Calculated properties

- BaPt2Si in Pnma: r2SCAN meta-GGA Ba-site Vzz -9.23 ×10²¹ V/m², asymmetry parameter η of the Ba EFG tensor 0.14, Ba quadrupolar coupling magnitude 52.6 MHz, highest pure quadrupole resonance frequency of barium 26.4 MHz, Si-site Vzz -1.87 ×10²¹ V/m²
- As3Ca2InRh4 in P-4m2: r2SCAN meta-GGA Ca-site Vzz 1.12 ×10²¹ V/m², asymmetry parameter η of the Ca EFG tensor 0.71, Ca quadrupolar coupling magnitude 1.10 MHz, highest pure quadrupole resonance frequency of calcium 0.224 MHz, In-site Vzz -11.9 ×10²¹ V/m², asymmetry parameter η of the In EFG tensor 0.00
- AgBa2Ge2Si in Fmmm: r2SCAN meta-GGA Si-site Vzz 2.02 ×10²¹ V/m², asymmetry parameter η of the Si EFG tensor 0.42
- AsSe3Ta3 in P63/m: r2SCAN meta-GGA Ta-site Vzz -3.19 ×10²¹ V/m², asymmetry parameter η of the Ta EFG tensor 0.84, Ta quadrupolar coupling magnitude 244 MHz, highest pure quadrupole resonance frequency of tantalum 48.4 MHz, As-site Vzz -0.45 ×10²¹ V/m², asymmetry parameter η of the As EFG tensor 0.00
- rutile-type PdF2 in P42/mnm: r2SCAN meta-GGA F-site Vzz -11.8 ×10²¹ V/m², asymmetry parameter η of the F EFG tensor 0.58
- ErMgPd in P-62m: r2SCAN meta-GGA Mg-site Vzz 0.49 ×10²¹ V/m², asymmetry parameter η of the Mg EFG tensor 0.46, Mg quadrupolar coupling magnitude 2.36 MHz, highest pure quadrupole resonance frequency of magnesium 0.681 MHz
- Ce2KNaS4 in Imma: r2SCAN+rVV10 K-site Vzz 0.59 ×10²¹ V/m², asymmetry parameter η of the K EFG tensor 0.31, K quadrupolar coupling magnitude 0.859 MHz, highest pure quadrupole resonance frequency of potassium 0.436 MHz, Na-site Vzz 0.162 ×10²¹ V/m², asymmetry parameter η of the Na EFG tensor 0.27
- Br2FGeRb in P21/m: r2SCAN+rVV10 Rb-site Vzz -2.62 ×10²¹ V/m², asymmetry parameter η of the Rb EFG tensor 0.12, Rb quadrupolar coupling magnitude 8.45 MHz, highest pure quadrupole resonance frequency of rubidium 4.23 MHz, Ge-site Vzz -14.6 ×10²¹ V/m², asymmetry parameter η of the Ge EFG tensor 0.05
- Y3Mg3PdGe2 in P-62m: r2SCAN meta-GGA Pd-site Vzz 6.40 ×10²¹ V/m², asymmetry parameter η of the Pd EFG tensor 0.00, Pd quadrupolar coupling magnitude 102 MHz, highest pure quadrupole resonance frequency of palladium 30.6 MHz, Ge-site Vzz -4.76 ×10²¹ V/m², asymmetry parameter η of the Ge EFG tensor 0.00
- GaO6SrTe in P-31c: r2SCAN meta-GGA Sr-site Vzz -4.54 ×10²¹ V/m², asymmetry parameter η of the Sr EFG tensor 0.00, Sr quadrupolar coupling magnitude 33.5 MHz, highest pure quadrupole resonance frequency of strontium 5.59 MHz, Ga-site Vzz 1.62 ×10²¹ V/m², asymmetry parameter η of the Ga EFG tensor 0.00
- In3Se in Imma: r2SCAN+rVV10 Se-site Vzz -9.07 ×10²¹ V/m², asymmetry parameter η of the Se EFG tensor 0.53
- KLuO2 in R-3m: r2SCAN meta-GGA K-site Vzz -4.76 ×10²¹ V/m², asymmetry parameter η of the K EFG tensor 0.00, K quadrupolar coupling magnitude 6.94 MHz, highest pure quadrupole resonance frequency of potassium 3.47 MHz, Lu-site Vzz 17.5 ×10²¹ V/m², asymmetry parameter η of the Lu EFG tensor 0.00